crystal & symmetry & system & theory & remark & result \\
\hline
BaAu2GeS4 & C2221 & (001) surface, ending in half a plane of Ba over S, from the bulk band edges & HSE06 hybrid DFT & - & surface ionization energy 4.11 eV \\
PtTe$_5$ (platinum telluride) & P2/m & - & r2SCAN+rVV10 & - & states at the Fermi level 0.27 per eV per atom \\
BaBiO(AsO$_4$) & P$\bar{1}$ & - & r2SCAN meta-GGA & - & vibrational free energy (50 K) 60 meV/atom; vibrational free energy (100 K) 56 meV/atom; vibrational free energy (200 K) 42 meV/atom; vibrational free energy (298 K) 20 meV/atom; vibrational free energy (600 K) -86 meV/atom; vibrational free energy (1000 K) -282 meV/atom \\
Na2AuSb & Cmcm & interstitial H & HSE06 hybrid DFT & - & transition level above valence band (+1/0) 0.67 eV; transition level below conduction band (+1/0) 0.00 eV \\
germanium impurity on the Si site at the C49 TiSi$_2$(010)/Si(001) interface & - & 1.69 x 10^14 cm^-2 & r2SCAN meta-GGA & the contact is strongly strained; an idealized interface; this method failed its lab check & segregation energy (from the interior of Si) -0.15 eV; segregation energy (from the interior of C49-TiSi2) -0.49 eV; partition energy (inside C49-TiSi2 less inside Si) 0.35 eV \\
intermetallic Y$_4$PtGa$_{12}$ & Im$\bar{3}$m & - & r2SCAN meta-GGA & - & highest phonon energy 27 meV \\
PHSF$_2$ & P2$_1$/c & - & the study of doping limits (r2SCAN+rVV10, against HSE06's band edges) & - & n-type doping limit below the conduction-band bottom 1.89 eV; p-type doping limit above the valence-band top 0.90 eV; higher doping limit 1.89 eV \\
Cs$_5$AgSb$_2$ (cesium silver antimonide) & R$\bar{3}$m & - & r2SCAN+rVV10 & - & distance to the next valence band 0.23 eV \\
orthorhombic perovskite strontium zirconate & Pnma & neutral vacancy on the Sr sublattice ($\mathrm{V_{Sr}}$), Sr-rich & r2SCAN meta-GGA & - & unrelaxed formation energy 10.78 eV; change of net moment 2 μB \\
NiUCl$_6$ (nickel uranium chloride) & C2/m & - & r2SCAN+U+rVV10 & - & electron mass within layers 11 m_e; electron density of states mass 8.2 m_e; effective density of conduction states at 300 K 5.9e+20 per cm³; distance to the next conduction band of its spin 0.00 eV; distance to the conduction bottom of the other spin 0.91 eV; hole mass 17 m_e \\
Ba$_2$ZrSnS$_6$ (barium zirconium tin sulfide) & Pmn2$_1$ & - & LAK & doubtful: it includes the strain energy of another functional's geometry & energy of formation -1.70 eV/atom \\
Hf$_3$Te$_4$S$_2$ & P3m1 & - & r2SCAN+rVV10 & - & elastic constant (C11) 99.8 GPa; elastic constant (C12) 19.3 GPa; elastic constant (C13) 9.7 GPa; elastic constant (C33) 35.7 GPa; elastic constant (C44) 11.7 GPa; elastic constant (C14) 3.6 GPa \\
NaAgTiBr$_6$ (sodium silver titanium bromide) & P312 & - & r2SCAN+rVV10 & - & energy above hull 42 meV/atom; cohesive energy 3.21 eV/atom; density 4.30 g/cm³ \\
Sr$_3$Ta$_5$O$_{15}$ (strontium tantalum oxide) & P4/mbm & - & HSE06 hybrid DFT & - & net moment 0.00 μB/atom \\
Y3AgAl2 & P4/mmm & - & r2SCAN meta-GGA & - & colour CIELAB (L*) 81; colour CIELAB (a*) -3; colour CIELAB (b*) 3; colour CIELAB (C*) 4 \\
GeSi$_{15}$ & Pmm2 & neutral vacancy on the Si sublattice ($\mathrm{V_{Si}}$) (site 10 of 11), supercell of 32 atoms, under germanium-rich conditions & r2SCAN meta-GGA & - & defect formation energy 3.86 eV \\
CeCdPa$_2$O$_8$ (cerium cadmium protactinium oxide) & I$\bar{4}$m2 & - & r2SCAN meta-GGA & - & electron density of states mass 14 m_e; effective density of conduction states at 300 K 1.3e+21 per cm³; distance to the next conduction band 0.00 eV; hole mass 1.5 m_e; hole density of states mass 5.0 m_e; effective density of valence states at 300 K 2.8e+20 per cm³ \\
Sr$_2$Bi$_2$O$_2$S$_3$ & C2/m & Ge substituting for Bi ($\mathrm{Ge_{Bi}}$) & r2SCAN, against HSE06's band edges & - & defect's donor level, below the conduction-band bottom 1.35 eV; defect's acceptor level, above the valence-band top 0.73 eV; defect's deepest level, from the nearer band edge 0.73 eV \\
cubic HfO$_2$(111) deposited on InSiTe$_3$(0001) & - & - & r2SCAN+rVV10 & - & work of separation 0.293 J/m²; shortest distance across 3.31 Å; interface dipole 0.0162 eV \\
intermetallic Y$_3$AgGa$_2$ & P$\bar{3}$m1 & - & r2SCAN meta-GGA & - & shear modulus 32.2 GPa; Young's modulus 84.0 GPa; Poisson ratio 0.31; density 6.12 g/cm³; hydrostatic bulk modulus 71.9 GPa; universal anisotropy index 1.0 \\
Zn$_4$P$_6$N$_{12}$Se & I$\bar{4}$3m & electrons & HSE06+SOC & - & Seebeck coefficient at 600 K (doping 1e+18 per cm³) -580 μV/K; Seebeck coefficient at 600 K (doping 1e+19 per cm³) -383 μV/K; Seebeck coefficient at 600 K (doping 1e+20 per cm³) -198 μV/K; Seebeck coefficient at 600 K (doping 1e+21 per cm³) -96 μV/K \\
NaCd(CO3)2 & C2/c & - & r2SCAN meta-GGA & - & magnetisation 0.095 T; spin polarisation at Fermi level -100 % \\
Ba$_2$AuZn$_3$Ge$_4$ (barium gold zinc germanide) & P$\bar{4}$m2 & - & r2SCAN meta-GGA & - & colour CIELAB (L*) 75; colour CIELAB (a*) 1; colour CIELAB (b*) -4; colour CIELAB (C*) 5 \\
intermetallic InSn & P$\bar{3}$m1 & 2/2 superlattice & r2SCAN meta-GGA & - & density 7.239 g/cm³; mean distance from In to its 12 nearest neighbours 3.355 Å; mean distance from Sn to its 12 nearest neighbours 3.362 Å \\
Cu2GaBSe4 & I-4 & (101) surface, ending in Se over Ga, from the bulk band edges & HSE06 hybrid DFT & - & surface electron affinity 3.46 eV \\
TiSnO$_4$ (titanium tin oxide) & Cm & H interstitial ($\mathrm{H_{i}}$) & r2SCAN with HSE06 band edges & further charges may be stable & emission width at 300 K (hole capture at charge 0) 0.61 eV \\
Zn$_2$NiV$_3$O$_8$ (zinc nickel vanadium oxide) & C2 & - & r2SCAN+U shifted to the HSE06 gap & - & refractive index at 589 nm (nearly perpendicular to the ab plane) 2.36; refractive index at 589 nm (along b) 3.07; refractive index at 589 nm (at 3° from a) 5.26 \\
Y5Si3 & I4/mcm & - & r2SCAN meta-GGA & - & volume 24.3 Å³/atom \\
KBiSTe & R3m & R3m-ordered, unlike-pair fraction 50% & HSE06 hybrid DFT & - & energy relative to the R3m order with 33% unlike pairs 20.30 meV/atom \\
intermetallic NdPtAl & Pnma & - & r2SCAN meta-GGA & - & reflectance (450 nm) 49 %; reflectance (550 nm) 51 %; reflectance (633 nm) 56 %; reflectance (650 nm) 57 % \\
Cs3RbAg2As2 & Pm & - & r2SCAN+SOC & - & valence spin splitting 0.00 meV; valence spin splitting coefficient α 0.06 eV Å; conduction spin splitting 0.00 meV \\
intermetallic Mg$_5$Ag$_4$Al$_4$ & I4/m & - & r2SCAN meta-GGA & - & electrons per atom (filled shells, Ag 4d) 9.8; band centre from the Fermi level (filled shells, Ag 4d) -5.88 eV; electrons per atom (filled shells, Al 3p) 2.6; band centre from the Fermi level (filled shells, Al 3p) -3.78 eV \\